Computed values

formula & symmetry & theory & result \\
\hline
La6Ge2PS3 & C2/m & r²SCAN+rVV10 & formation energy relative to the convex hull 17 meV/atom; cohesive energy 5.75 eV atom⁻¹; density of states at the Fermi level 0.22 per eV per atom; unenhanced Sommerfeld coefficient γ 6.1 mJ/(mol K²); ρ_calc 5.53 g cm⁻³ \\
Sr-Zn-Al compound Sr3Zn3Al8 & Immm & DFT-r2SCAN & formation energy relative to the convex hull 119 meV/atom; cohesive energy 2.95 eV atom⁻¹; density of states at the Fermi level 0.37 per eV per atom; unenhanced Sommerfeld coefficient γ 12.2 mJ/(mol K²); ρ_calc 3.76 g cm⁻³ \\
BaMg2Ru2O7 & I4/mmm & DFT-r2SCAN & formation energy relative to the convex hull 68 meV/atom; cohesive energy 5.24 eV atom⁻¹; density of states at the Fermi level 0.15 per eV per atom; unenhanced Sommerfeld coefficient γ 4.3 mJ/(mol K²); ρ_calc 6.05 g cm⁻³ \\
BaSrCu4Si2 & P-6m2 & DFT-r2SCAN & formation energy relative to the convex hull 6 meV/atom; cohesive energy 3.90 eV atom⁻¹; density of states at the Fermi level 0.42 per eV per atom; unenhanced Sommerfeld coefficient γ 7.92 mJ/(mol K²); ρ_calc 5.45 g cm⁻³ \\
yttrium copper germanide (Y2CuGe) & Amm2 & DFT-r2SCAN & formation energy relative to the convex hull 37 meV/atom; cohesive energy 4.66 eV atom⁻¹; density of states at the Fermi level 0.50 per eV per atom; unenhanced Sommerfeld coefficient γ 4.72 mJ/(mol K²); ρ_calc 5.77 g cm⁻³ \\
V-Co-Ir compound V2CoIr5 & Pbam & DFT-r2SCAN & formation energy relative to the convex hull 34 meV/atom; cohesive energy 6.67 eV atom⁻¹; density of states at the Fermi level 0.41 per eV per atom; unenhanced Sommerfeld coefficient γ 7.68 mJ/(mol K²); ρ_calc 17.39 g cm⁻³; energy of formation including the spin-orbit interaction -0.458 eV atom⁻¹ \\
La-Co-Cu compound LaCoCu & P21/c & DFT-r2SCAN & formation energy relative to the convex hull 146 meV/atom; cohesive energy 4.16 eV atom⁻¹; density of states at the Fermi level 0.73 per eV per atom; unenhanced Sommerfeld coefficient γ 5.13 mJ/(mol K²); ρ_calc 7.59 g cm⁻³ \\
sodium palladium iridium oxide (Na4Pd3IrO8) & C2/m & DFT-r2SCAN & formation energy relative to the convex hull 58 meV/atom; cohesive energy 4.02 eV atom⁻¹; density of states at the Fermi level 0.07 per eV per atom; unenhanced Sommerfeld coefficient γ 2.7 mJ/(mol K²); ρ_calc 6.37 g cm⁻³; energy of formation including the spin-orbit interaction -1.129 eV atom⁻¹ \\
LuGa & Cmcm & DFT-r2SCAN & formation energy relative to the convex hull 0.0 meV/atom; cohesive energy 4.27 eV atom⁻¹; density of states at the Fermi level 0.54 per eV per atom; unenhanced Sommerfeld coefficient γ 2.56 mJ/(mol K²); ρ_calc 9.24 g cm⁻³ \\
Ba3La3MgSe8 & R-3m & r²SCAN+rVV10 & formation energy relative to the convex hull 91 meV/atom; cohesive energy 5.02 eV atom⁻¹; density of states at the Fermi level 0.26 per eV per atom; unenhanced Sommerfeld coefficient γ 9.2 mJ/(mol K²); ρ_calc 5.04 g cm⁻³ \\
YPd2O4 & I41/a & DFT-r2SCAN & formation energy relative to the convex hull 0.0 meV/atom; cohesive energy 5.19 eV atom⁻¹; density of states at the Fermi level 0.34 per eV per atom; unenhanced Sommerfeld coefficient γ 5.67 mJ/(mol K²); ρ_calc 7.35 g cm⁻³ \\
barium calcium nickel germanide (BaCaNi3Ge2) & Pmma & DFT-r2SCAN & formation energy relative to the convex hull 44 meV/atom; cohesive energy 4.14 eV atom⁻¹; density of states at the Fermi level 0.54 per eV per atom; unenhanced Sommerfeld coefficient γ 8.89 mJ/(mol K²); ρ_calc 5.91 g cm⁻³ \\
Mg-Ga-Al compound MgGa2Al6 & C2/m & DFT-r2SCAN & formation energy relative to the convex hull 79 meV/atom; cohesive energy 3.19 eV atom⁻¹; density of states at the Fermi level 0.35 per eV per atom; unenhanced Sommerfeld coefficient γ 7.47 mJ/(mol K²); ρ_calc 3.60 g cm⁻³ \\
SrCa2Ga & Cmcm & DFT-r2SCAN & formation energy relative to the convex hull 26 meV/atom; cohesive energy 2.48 eV atom⁻¹; density of states at the Fermi level 0.34 per eV per atom; unenhanced Sommerfeld coefficient γ 3.24 mJ/(mol K²); ρ_calc 2.78 g cm⁻³ \\
La3Ru2B2N3 & I4/mmm & DFT-r2SCAN & formation energy relative to the convex hull 12 meV/atom; cohesive energy 6.25 eV atom⁻¹; density of states at the Fermi level 0.34 per eV per atom; unenhanced Sommerfeld coefficient γ 8.0 mJ/(mol K²); ρ_calc 7.60 g cm⁻³ \\
radium nitride (RaN2) & C2/c & DFT-r2SCAN & formation energy relative to the convex hull 0.0 meV/atom; cohesive energy 4.22 eV atom⁻¹; density of states at the Fermi level 0.16 per eV per atom; unenhanced Sommerfeld coefficient γ 1.11 mJ/(mol K²); ρ_calc 6.92 g cm⁻³; energy of formation including the spin-orbit interaction -0.534 eV atom⁻¹ \\
Ru-Zn compound RuZn4 & I4/m & DFT-r2SCAN & formation energy relative to the convex hull 81 meV/atom; cohesive energy 2.52 eV atom⁻¹; density of states at the Fermi level 0.27 per eV per atom; unenhanced Sommerfeld coefficient γ 3.10 mJ/(mol K²); ρ_calc 8.84 g cm⁻³ \\
Ti3Pd2Pt & P4/mmm & DFT-r2SCAN & formation energy relative to the convex hull 37 meV/atom; cohesive energy 5.35 eV atom⁻¹; density of states at the Fermi level 0.73 per eV per atom; unenhanced Sommerfeld coefficient γ 10.38 mJ/(mol K²); ρ_calc 9.90 g cm⁻³; energy of formation including the spin-orbit interaction -0.691 eV atom⁻¹ \\
Sr-Au-Bi compound Sr5Au2Bi & I4/mcm & DFT-r2SCAN & formation energy relative to the convex hull 23 meV/atom; cohesive energy 3.04 eV atom⁻¹; density of states at the Fermi level 0.46 per eV per atom; unenhanced Sommerfeld coefficient γ 8.64 mJ/(mol K²); ρ_calc 6.16 g cm⁻³; energy of formation including the spin-orbit interaction -0.774 eV atom⁻¹ \\
Mn4CuZnN2 & Amm2 & DFT-r2SCAN & formation energy relative to the convex hull 71 meV/atom; cohesive energy 3.82 eV atom⁻¹; density of states at the Fermi level 0.27 per eV per atom; unenhanced Sommerfeld coefficient γ 5.12 mJ/(mol K²); ρ_calc 6.76 g cm⁻³ \\
CaPd3Sn & Cmcm & DFT-r2SCAN & formation energy relative to the convex hull 96 meV/atom; cohesive energy 4.13 eV atom⁻¹; density of states at the Fermi level 0.46 per eV per atom; unenhanced Sommerfeld coefficient γ 5.40 mJ/(mol K²); ρ_calc 8.15 g cm⁻³; energy of formation including the spin-orbit interaction -0.602 eV atom⁻¹ \\
yttrium rhodium antimonide (Y2Rh12Sb7) & P-3 & DFT-r2SCAN & formation energy relative to the convex hull 0.0 meV/atom; cohesive energy 4.96 eV atom⁻¹; density of states at the Fermi level 0.74 per eV per atom; unenhanced Sommerfeld coefficient γ 36.8 mJ/(mol K²); ρ_calc 9.84 g cm⁻³; energy of formation including the spin-orbit interaction -0.604 eV atom⁻¹ \\
AgPoBr4 & Cccm & r²SCAN+rVV10 & formation energy relative to the convex hull 46 meV/atom; cohesive energy 2.35 eV atom⁻¹; density of states at the Fermi level 0.16 per eV per atom; unenhanced Sommerfeld coefficient γ 2.28 mJ/(mol K²); ρ_calc 5.55 g cm⁻³; energy of formation including the spin-orbit interaction -0.423 eV atom⁻¹ \\
La3AsNS & P21/m & r²SCAN+rVV10 & formation energy relative to the convex hull 126 meV/atom; cohesive energy 5.80 eV atom⁻¹; density of states at the Fermi level 0.36 per eV per atom; unenhanced Sommerfeld coefficient γ 5.16 mJ/(mol K²); ρ_calc 5.44 g cm⁻³ \\